Computed values

formula  symmetry  system  theory  remark  result
ZrPd8  No. 139  -  OFR2  doubtful: it includes the strain energy of another functional's geometry  ΔEf -0.4 eV/atom
1L-ZrSe2/1L-HfSe2  -  -  r²SCAN+rVV10 with HSE06 band edges  this method failed a lab check: barrier for holes  valence band offset of HfSe2 with respect to ZrSe2 0.097 eV
DyPaMoO6  P42nm  -  r2SCAN  4f levels left out  E_hull 198 meV atom⁻¹; ρ_calc 7.78 g/cm^3; total moment (4f moments not included) 2 μB per formula unit
C29H4  No. 164  -  HSE06  -  calculated VBM–CBM gap 0.0 eV
Na6Si2O7  P2/c  -1% biaxial strain in the (001) plane  r2SCAN  -  longest Na bond length in the first coordination shell 2.509 Å
AgZnIn2  R-3m  -  r2SCAN  -  per-atom electron population of the occupied Ag(4d) states 9.8; centroid of the occupied Ag 4d PDOS (EF = 0) -5.15 eV; per-atom electron population of the occupied Zn(3d) states 10; centroid of the occupied Zn 3d PDOS (EF = 0) -7.65 eV; per-atom electron population of the occupied In(5s) states 1.4; centroid of the occupied In 5s PDOS (EF = 0) -5.31 eV
ReO2Cl3  No. 58  -  r²SCAN+rVV10  -  isochoric specific heat capacity (298 K) 0.382 J/g·K
CuPd2F6  No. 12  -  r2SCAN  -  largest atom-resolved magnetic moment 1.40 μB; saturation magnetisation μ_0M_s 0.00 T; energy advantage of parallel spin alignment over the best alternative arrangement -4 meV per magnetic atom
Pt3Ga  No. 140  (101) face, 9.0 Å film  rev-vdW-DF2  -  vacuum work function 5.4 eV
Sn2OBrF  No. 67  -  r2SCAN  -  calculated min. direct gap 2.23 eV; calculated energy gap including spin-orbit interaction 1.94 eV
ScCuZn2  Cmcm  -  r2SCAN  -  ε1 at 633 nm -4.3; ε2 at 633 nm 22
polarite (Pd2PbBi)  -  -  r2SCAN  -  resistivity × MFP, worst axis 25.0 ×10⁻¹⁶ Ω m²
Y2PdPt3In2  P3m1  -  r2SCAN  -  ε1 at 633 nm -4.1; ε2 at 633 nm 11
PtGe3S4Se2Te2  P1  -  r²SCAN+D3(BJ)  without LO-TO splitting  top zone-centre optical mode 331 cm-1
a-Zn0.28Sn0.27Ga0.24In0.21O1.495  -  -  r²SCAN+rVV10  a learned potential made the glass  volumetric mass density 6.084 g/cm^3; Young's modulus 106.742 GPa; average coordination number of the cations 5.038; avg. bond length 2.032 Å; energy of formation -1.773 eV/atom
WMo3Te2Se6  No. 187  -  r²SCAN+rVV10  -  largest phonon frequency in the Brillouin zone 349 cm-1; mean vibrational frequency 188 cm-1; Debye temperature from the first moment of the phonon density of states 360 K; width of the largest phonon bandgap 0 cm-1; vibrational zero-point energy 34.9 meV atom⁻¹; isochoric specific heat capacity (298 K) 0.231 J/g·K
Sc2Zr4Ga3C3  No. 15  -  r2SCAN  -  Sc 3d projected DOS at the Fermi level (states/eV per Sc atom) 0.49; Zr 4d projected DOS at the Fermi level (states/eV per Zr atom) 0.48; Ga 4s projected DOS at the Fermi level (states/eV per Ga atom) 0.022; Ga 4p projected DOS at the Fermi level (states/eV per Ga atom) 0.20; C 2p projected DOS at the Fermi level (states/eV per C atom) 0.074
Mg2FeAsO6  No. 146  -  r²SCAN+U  -  electron density-of-states effective mass 4.0 mₑ; effective density of states in the conduction band at room temperature 2e+20 cm⁻³; energy offset of the next same-spin conduction band 0.16 eV; hole effective mass 6.0 mₑ; valence-band density-of-states effective mass 8.3 mₑ; VB effective density of states at room temperature 6e+20 cm⁻³
K2LiPbBr5  No. 36  -  r²SCAN+rVV10  -  per-atom electron population of the occupied K(3p) states 6.0; DOS-weighted average of E − E_VBM over occupied K 3p states -12.13 eV; per-atom electron population of the occupied Pb(6s) states 2.0; DOS-weighted average of E − E_VBM over occupied Pb 6s states -6.38 eV; per-atom electron population of the occupied Pb(6p) states 1.4; per-atom electron population of the occupied Br(4p) states 5.6
LaYAl2O6  No. 31  -  HSE06  -  calculated VBM–CBM gap 6.4 eV
Na2LiVO4  No. 31  -  r2SCAN  -  mean Na Bader volume 8.9 Å³; mean Li Bader volume 3.3 Å³; mean V Bader volume 7.6 Å³; mean O Bader volume 19.1 Å³
Cs2Ag2SnS4  No. 132  -  r²SCAN+rVV10  -  average volume per atom 29 Å^3/atom
Ca2ScPt7Si3  No. 119  -  r2SCAN  -  bulk modulus B 153 GPa
AlB2-type HfB2  No. 191  -1.5% uniaxial strain along [11-20]  HSE06  without LO-TO splitting  top zone-centre optical mode 873 cm-1
SiTe2  No. 122  +0.8% uniaxial strain along [001]  PBEsol  -  E_strain 0.047 meV atom⁻¹; σ (uniaxial, tension positive) 0.050 GPa
Sr2(CN2)Br2  No. 12  -  r2SCAN  -  ρ_calc 3.86 g/cm^3; E_hull (compound itself excluded from the hull) -35 meV atom⁻¹; cohesive energy 4.98 eV/atom
ReO3-type WO3  -  -  r2SCAN  -  single-crystal elastic constant C11 669 GPa; single-crystal elastic constant C12 50.2 GPa; single-crystal elastic constant C44 74.9 GPa
Zn2SSe  No. 122  -  PBEsol  -  total (electronic + ionic) dielectric constant 10
Na4B2O5  No. 15  -  the RPA on formation and cohesion (on r²SCAN's orbitals)  -  RPA atomization energy per atom 4.82 eV/atom; E_f (RPA) -2.32 eV/atom
Zr9Ni2P4  No. 127  -  r2SCAN  -  ωp 2.15 eV; rms Fermi velocity ⟨v_F²⟩^(1/2) 1.82 ×10⁵ m/s; product of resistivity and mean free path 21.1 ×10⁻¹⁶ Ω m²; minimum unscreened plasma frequency 1.80 eV; Drude plasma energy (maximum over directions) 2.73 eV; ρλ along the most favorable axis 13.6 ×10⁻¹⁶ Ω m²
Ni5Au  No. 65  -  r2SCAN  -  on-site magnetic moment m_Au 0.08 μB
BaSiH6  No. 166  -  HSE06  -  calculated VBM–CBM gap 2.7 eV